Calculations on BeZn4S3Te2 (R3m) with HSE06 yield a lowest zone-centre optic mode frequency (negative when imaginary) of 35.44 cm^-1.

Calculations on BaSrMgP2 (Cmc2_1, orthorhombic) with r²SCAN+rVV10 yield a κ_lat along the a axis at 300 K from the phonon Boltzmann equation in r2SCAN of 3.92 W/(m K), a lattice thermal cond. κ_latt ∥ b (T = 300 K, r2SCAN, Boltzmann eq.) of 1.67 W/(m K), a c-axis κ_lat at 300 K from first-principles Boltzmann transport (r²SCAN) of 2.91 W/(m K), a mean free path above which phonons carry half of the heat at 300 K (Boltzmann transport, r²SCAN) of 34.7 nm, an isotopically pure average lattice thermal conductivity at 300 K (r2SCAN, BTE) of 2.86 W/(m K) and a 4-phonon to total scattering rate ratio for heat-carrying modes (phonon BTE, r2SCAN, 300 K) of 4.7 %.

Calculations on Rb3Y3SnSe8 (R-3m, rhombohedral) with r²SCAN+rVV10 yield an atomic volume of 31.6 Å3/atom.

With LDA, we obtain for NiIn5 (I4/mcm) (remark: doubtful: it includes the strain energy of another functional's geometry) a ΔE relative to Pmma of 15.11 meV atom⁻¹.

Calculations on TiAl3 on a ZnS (001) substrate with r²SCAN yield an energy per unit interface area of 0.85 J/m2.

Calculations on Ti6MoFe5 (Immm) with r²SCAN yield a magnetization M of 0.19 Bohr magnetons per atom.

Calculations on BaYCuSe3 (P2_1/m, monoclinic) with HSE06 yield a calculated minimum direct band gap of 1.48 eV and a calculated E_gap with SO coupling of 1.47 eV.

Calculations on PdAg2Zn (P4/mmm) with r²SCAN (remark: metallic, and in good metals electrons carry most of the heat) yield a bulk modulus divided by modulus of rigidity of 2.76, a longitudinal acoustic velocity of 4.30 km/s, a transverse acoustic velocity of 2.12 km/s, a mean sound velocity v_m of 2.38 km/s, a Debye temp. of 284 K and a minimum lattice thermal conductivity κ_min of 0.76 W/(m K).

With PBEsol, we obtain for MnGa4 (Im-3m, cubic) (sheared by +1.5% between the [110] and [001] axes) (remark: not the ground state) a magnetization M of 0.11 Bohr magnetons per atom.

With PET-OMat-S (machine-learned potential), we obtain for ScAl2N3 (I-4m2, tetragonal) (-1.5% uniaxial deformation along [100]) an orientation-averaged phonon thermal conductivity at 300 K of 94.10 W/(m K), a κ_L perpendicular to c at 300 K of 115.4 W/(m K) and a directionally averaged lattice thermal conductivity at 300 K without isotope scattering of 94.17 W/(m K).

Calculations on K2SbO2(PO4) (Pnma, orthorhombic) with r²SCAN yield an average K Bader charge of 0.89 e, an average Sb Bader charge of 3.05 e, an average P Bader charge of 3.84 e and an average O Bader charge of -1.45 e.

With phonons at Γ and the response to a field (r²SCAN), we obtain for HgS (mercury sulfide) (C2/c, monoclinic) (temperature: 600, bands: hse06, carriers: electrons, doping: 19) a low-frequency dielectric constant used as input to AMSET of 15.6 and an effective polar optical phonon energy ħω_po of 14 meV.

Calculations on La2PtCu4Ga3 (P-4m2, tetragonal) with r²SCAN yield a volume-normalized absorption cross section of a small nanosphere in water (400–700 nm) of 24 μm²/μm³ and a volume-normalized absorption cross section of a small nanosphere in water (700–1350 nm) of 5.0 μm²/μm³.

With r²SCAN-L, we obtain for Ta2VCN2 (Ama2) a DOS near E_F (about ±0.4 eV) of 0.304 states/eV per atom.

With r²SCAN+U, we obtain for MnSc2TeO8(0 2 1) surface (Cmmm, orthorhombic) (outermost layer half a plane of O, subsurface half a plane of TeO2, half a plane of O and Sc) a surface energy γ of 1.26 J/m2.

With r²SCAN, we obtain for La8Ir3Au3N (R-3m, rhombohedral) a perceptual lightness L* of 66, a color coordinate a* of 12, a b* of 0.00 and a metric chroma C*_ab of 12.